First-principles data

Mn4N3 (I4/mmm) | r2SCAN meta-GGA | unit cell volume 142.4 Å³ | number of atoms in the cell 14 | volume per atom 10.17 Å³
NiTi2V2N3 (P3) | r2SCAN meta-GGA | unit cell volume (72 atoms) 719.3 Å³
YScAsTe (R3m) | OFR2 | unit cell volume (hexagonal axes, 12 atoms) 291.5 Å³
SrMg2Bi2 (P-3m1) | HSE06 hybrid DFT | unit cell volume (Z = 1) 160.2 Å³
HgZnTe<sub>2</sub> (P-4m2) | r2SCAN meta-GGA | unit cell volume 127.5 Å³ | number of formula units Z 1
PaVB4 (Cmmm, #65) | r2SCAN meta-GGA | unit cell volume 245.8 Å³ | number of formula units Z 4
NaCl-type BaO | DFT (PBE) | unit cell volume (8 atoms) 172.5 Å³
MgAgCu (Imma) | DFT (PBEsol) | unit cell volume (Z = 4) 195.8 Å³
Sb<sub>2</sub>O<sub>5</sub> (C2/c) | r2SCAN+D3(BJ)-ATM | unit cell volume 320.5 Å³ | number of atoms in the cell 28
Rb3LuAs2O6 (P-3m1, #164) | HSE06 hybrid DFT | unit cell volume 223.7 Å³ | number of atoms in the cell 12
SrMg<sub>2</sub>Zn<sub>6</sub> (Immm) | DFT (PBEsol) | unit cell volume 356.2 Å³ | number of atoms in the cell 18 | volume per atom 19.79 Å³
Ti<sub>2</sub>GaGe<sub>3</sub> (Amm2) | AM05 | unit cell volume (12 atoms) 186.2 Å³ | volume per atom 15.52 Å³
KTcO(PO<sub>4</sub>) (C2/c) | r2SCAN meta-GGA | unit cell volume 400.3 Å³ | number of formula units Z 4
Li<sub>2</sub>CuVS<sub>4</sub> (P-42m) | r2SCAN+rVV10 | unit cell volume 166.1 Å³ | number of formula units Z 1
Ag3Sn4 (C2/m) | r2SCAN meta-GGA | unit cell volume (Z = 2) 328.2 Å³
Ta4SbC2As (P-6m2) | SCAN | unit cell volume 117.9 Å³ | number of atoms in the cell 8
NaAg<sub>2</sub>Tl (Pmma) | r2SCAN meta-GGA | unit cell volume 185.4 Å³ | number of atoms in the cell 8
CsCl-type MgY | r2SCAN meta-GGA | unit cell volume 55.48 Å³ | number of formula units Z 1 | volume per atom 27.74 Å³
Sc<sub>2</sub>Ni<sub>2</sub>Si (Immm) | PET-OMat-S (machine-learned potential) | unit cell volume (10 atoms) 155.1 Å³
Ti<sub>6</sub>Al<sub>2</sub>N (P-3m1) | DFT (PBEsol) | unit cell volume (Z = 1) 132.9 Å³
LaCr<sub>2</sub>Si<sub>2</sub> (I4/mmm) | r2SCAN meta-GGA | unit cell volume (Z = 2) 187.1 Å³ | volume per atom 18.71 Å³
δ-WN (P-6m2) | TPSS | unit cell volume 20.75 Å³ | number of formula units Z 1
Ta<sub>2</sub>W<sub>2</sub>Co (I4/mmm) | HSE06 hybrid DFT (remark: not the ground state) | unit cell volume (10 atoms) 159.0 Å³
ZrCrCSi (R3m) | DFT (PBEsol) | unit cell volume (hexagonal axes, 12 atoms) 157.1 Å³